First-principles data

Within anisotropic Eliashberg theory in r²SCAN, Nb₆SnAs in F4₁32 is found to have an anisotropic Eliashberg T_c (r2SCAN) of 11.7 K.
BaSrPdGa in R3m (at a pressure of 2 GPa) was studied in HSE03, where its computed energy band gap equals 0.00 eV.
CrP2S6 in R3 (at 300 K) was studied in r²SCAN+rVV10, where its 3rd-order/2nd-order force ratio in percent for thermal displacements with classical statistics equals 18, its four-phonon scattering as a percentage of all scattering of heat-carrying phonons equals 5 and its percentage of lattice thermal conductivity from wave-like tunnelling equals 1.
Within r²SCAN, against HSE06's band edges, a C interstitial (Cᵢ) in ordered Mg₂.₅Zn₀.₅N₂ in Pmmn is found to have a donor ionization energy ΔE_D from the conduction band edge of 0.27 eV and a trap depth of the deepest defect level, relative to the nearest band edge of 0.74 eV.
A Mg antisite on the Mo site (Mg_Mo) in strontium magnesium molybdate in I4/m (at the chemical potential limit most favorable to the defect) was studied in r²SCAN with HSE06 band edges, where its midgap formation energy equals 4.49 eV.
Within r2SCAN, an InAsO₄·H₂O(010) slab in P1̄ (outermost layer H (out of OH), subsurface O, H, O (out of OH) and In, from the bulk band edges) is found to have a VBM depth below vacuum of 7.11 eV.
Within HSEsol, a FePt₄Ni₃(100) slab in I4/mmm (9.5-Å-thick slab) is found to have a mean density of states in a window of roughly ±0.2 eV centred on E_F of 0.291 states/eV per atom, a spin polarization around the Fermi energy of -35.34 % and a largest on-site spin moment of 3.741 Bohr magnetons.
Zn₃MnO₄ in Pmmm was studied in PBEsol, where its E_f equals -1.31 eV/atom.
Within r²SCAN+U, MoO2 in I41/amd is found to have an E_f of -1.91 eV/atom. Experimentally, MoO2 (P21/c) has a formation enthalpy of -583.7 kJ/mol, or -2.0164 eV/atom (298 K, nonstoichiometric compound).
Within r2SCAN, Pb8U3Te5O32 in P-1 is found to have a lattice thermal conductivity along the a axis at 300 K from the Boltzmann transport equation with r2SCAN of 1.49 W m-1 K-1, a lattice thermal conductivity along the b axis at 300 K (BTE, r2SCAN) of 1.69 W m-1 K-1, a lattice contribution to the c-axis thermal conductivity at 300 K from Boltzmann transport theory at the r2SCAN level of 1.50 W m-1 K-1, a thermal-conductivity-weighted median phonon mean free path at 300 K from r2SCAN BTE calculations of 11.6 nm, a direction-averaged phonon thermal conductivity of the isotopically pure crystal at 300 K from the Boltzmann transport equation with r2SCAN of 1.56 W m-1 K-1 and a Γ_4ph/Γ_total of heat-carrying phonons at 300 K (r2SCAN, BTE) of 8.8 %.
Holes in indium(III) sulfide in Imm2 was studied in HSE06 + SOC, where its thermopower at 600 K for a doping level of 1e+18 cm⁻³ equals 672 μV K⁻¹, its thermopower at 600 K for a doping level of 1e+19 cm⁻³ equals 474 μV K⁻¹, its thermopower at 600 K for a doping level of 1e+20 cm⁻³ equals 276 μV K⁻¹ and its thermopower at 600 K for a doping level of 1e+21 cm⁻³ equals 94 μV K⁻¹.
NbAsO4 in P-1 was studied in r2SCAN, where its average electron effective mass equals 1.90 m0.
Within r2SCAN, NaCuRe₂O₈ in C2/m is found to have an electron DOS mass m_de of 7.4 m0, an effective density of states for electrons at T = 300 K of 5.1e+20 cm^-3, an energy separation between the two lowest conduction bands of 0.08 eV, an effective hole mass of 3.5 m0, a hole DOS effective mass of 13 m0 and an effective valence band density of states (300 K) of 1.2e+21 cm^-3.
Within r²SCAN and r²SCAN+rVV10, minyulite (KAl₂(PO₄)₂F·4H₂O) (remark: signs depend on the cell's orientation) is found to have a linear electro-optic coefficient r42 of -2.09 pm/V, a linear electro-optic coefficient r51 of -1.27 pm/V, a linear electro-optic coefficient r13 of -1.16 pm/V, a linear electro-optic coefficient r23 of -1.05 pm/V and a linear electro-optic coefficient r33 of -0.34 pm/V.
Within r2SCAN, Y₃Cu₂Sn₄ in C2/m is found to have an imaginary part of the interband dielectric function at 0.5 eV of 35, an imaginary part of the interband dielectric function at 0.75 eV of 28, an imaginary part of the interband dielectric function at 1 eV of 21, an imaginary part of the interband dielectric function at 1.25 eV of 21, an imaginary part of the interband dielectric function at 1.5 eV of 25 and an imaginary part of the interband dielectric function at 2 eV of 21.
Within DD-RSH-CAM, a substitutional Ti impurity at the Al site (Ti_Al) in aluminum nitride in F4̄3m (remark: further charges may be stable) is found to have a trap level E_t − E_v (+1/0) of 3.85 eV.